Task: estimate the r²SCAN result for Ruddlesden–Popper Sn₂Ba₃O₇.
Answer: conventional cell volume (Z = 2) 371.0 Å³

Q: What does GGA-PBEsol give for GaInLi₂S₄ (I4̄2m)?
A: The volume of the unit cell is 337.6 Å³ and the number of atoms in the cell is 16.

Q: What does SevenNet-0 (machine-learned potential) give for BiAlBa₂O₆ (Fm3̄m)?
A: The volume of the conventional unit cell (Z = 4) is 563.5 Å³ and the volume per atom is 14.09 Å³.

Q: What does r²SCAN+rVV10 give for NaYSe₂O₆ (R3)?
A: The unit cell volume (hexagonal axes) is 442.8 Å³ and the number of atoms in the cell is 30.

Q: What does rigid-ion Morse (force field) give for TiZrSr₂O₆ (I4/m)?
A: The cell volume is 261.9 Å³ and the number of formula units Z is 2.

Q: What does r²SCAN give for Cr3GaN (Cmcm) (remark: doubtful)?
A: The unit cell volume is 241.6 Å³ and the number of atoms in the cell is 20.

Task: estimate the r²SCAN result for Ba3EuPa2O9 (C2).
Answer: unit cell volume 524.1 Å³ and number of formula units Z 2

Task: estimate the r²SCAN result for Al₈Cu₄Lu (I4/mmm).
Answer: conventional cell volume 383.5 Å³ and number of formula units Z 2

Task: estimate the LDA result for InAlO3 (I4/mcm).
Answer: unit cell volume (20 atoms) 193.1 Å³

Q: What does SevenNet-0 (machine-learned potential) give for Ag4InSn (Amm2)?
A: The unit cell volume (12 atoms) is 240.6 Å³ and the volume per atom is 20.05 Å³.

Task: estimate the SevenNet-0 (machine-learned potential) result for CuOsO3 (R-3c).
Answer: conventional cell volume (hexagonal axes) 319.6 Å³ and number of atoms in the cell 30

Task: estimate the TM result for HfLa₂MgO₆ (R3̄).
Answer: unit cell volume (hexagonal axes, Z = 3) 388.3 Å³ and volume per atom 12.94 Å³